{"formula": "Tm2Na2B2TeO10", "sg": "P21/c", "xc": "r2SCAN", "ω_max [cm^-1]": 1475, "highest Γ-point LO phonon wavenumber [cm^-1]": 1469, "average phonon frequency [cm^-1]": 444, "Debye temperature from the mean phonon frequency [K]": 852, "largest frequency gap in the phonon band structure [cm^-1]": 214, "zero-point energy (ZPE) [meV atom⁻¹]": 82.6}
{"formula": "V9Te8", "sg": "P3m1", "xc": "r2SCAN", "shear elastic modulus [GPa]": 37, "Young's modulus of elasticity [GPa]": 94}
{"formula": "Cu2InBSe4", "sg": "I-4", "case": "(101) surface, ending in Se over B, from the bulk band edges", "xc": "HSE06", "surface electron affinity [eV]": 4.09}
{"formula": "La2N2Se", "sg": "C2/c", "xc": "r2SCAN", "average on-site harmonic force constant for lanthanum [N/m]": 154, "average on-site harmonic force constant for nitrogen [N/m]": 237, "average on-site harmonic force constant for selenium [N/m]": 90}
{"formula": "ZrHf2Sb", "sg": "Cmcm", "xc": "r2SCAN", "Fermi-level density of states [per eV per atom]": 0.78}
{"formula": "Ag5Ge2O6", "sg": "P-31m", "xc": "r2SCAN", "mean Bader effective charge Q_B of Ag [e]": 0.45, "mean Bader effective charge Q_B of Ge [e]": 2.45, "mean Bader effective charge Q_B of O [e]": -1.19}
{"formula": "Cu2InGaO4", "sg": "P-3m1", "xc": "r²SCAN with HSE06 band edges", "p-type pinning energy E_pin(p) − E_VBM [eV]": -0.43, "n-type doping limit below the CBM [eV]": 0.74}
{"formula": "BiAgCa", "sg": "P63/mmc", "xc": "r²SCAN+rVV10", "electric field gradient (EFG) V_zz at bismuth nuclei [×10²¹ V/m²]": -30.5, "EFG asymmetry parameter η at the Bi site": 0.00, "absolute value of eQV_zz/h at the bismuth nucleus [MHz]": 311, "highest NQR transition frequency for Bi [MHz]": 51.9}
{"formula": "MoWSiGe3", "sg": "Amm2", "case": "1 + 1 superlattice", "xc": "LDA", "mean density of states in a window of roughly ±0.4 eV centred on E_F [states/eV per atom]": 0.237}
{"formula": "tetragonal MgF2(110) with an orthorhombic Zn2SnO4(001) [spinel (100)] overlayer", "xc": "r²SCAN+rVV10", "shortest nearest-neighbour distance across the interface [angstrom]": 2.04}
{"formula": "MoNi6Ga", "sg": "P4/mmm", "xc": "r2SCAN", "bare plasma frequency ω_pl [eV]": 2.81, "√⟨v_F²⟩ [×10⁵ m/s]": 1.98, "interconnect figure of merit ρλ [×10⁻¹⁶ Ω m²]": 15.0, "lowest free-carrier plasma energy [eV]": 2.31, "ω_p,max [eV]": 3.02, "product of resistivity and electron mean free path along the most favourable axis [×10⁻¹⁶ Ω m²]": 12.3}
{"formula": "ZrRb2F6", "sg": "P-3m1", "case": "mobile holes (h⁺)", "xc": "HSE06 + SOC", "remark": "The holes are so heavy that they may hop rather than move in bands, which the calculation assumes", "Seebeck coefficient (1e+18 cm⁻³ doping, 600 K) [μV/K]": 914, "Seebeck coefficient (1e+19 cm⁻³ doping, 600 K) [μV/K]": 716, "Seebeck coefficient (1e+20 cm⁻³ doping, 600 K) [μV/K]": 518, "Seebeck coefficient (1e+21 cm⁻³ doping, 600 K) [μV/K]": 320}
{"formula": "CClN", "sg": "Pmmn", "xc": "rVV10", "softest optical mode frequency at q = 0 (negative if unstable) [cm^-1]": 78.70}
{"formula": "ErCsS2", "sg": "R-3m", "xc": "HSEsol", "remark": "4f levels left out", "calculated direct band gap [eV]": 3.54, "calculated E_g (with SOC) [eV]": 2.81}
{"formula": "SnLiRbO2", "sg": "C2/m", "xc": "r²SCAN+rVV10", "ΔE_f [eV/atom]": -1.69}
{"formula": "Zn6Y5Ba", "sg": "Cmmm", "xc": "r2SCAN", "Fermi-level density of states [per eV per atom]": 0.72}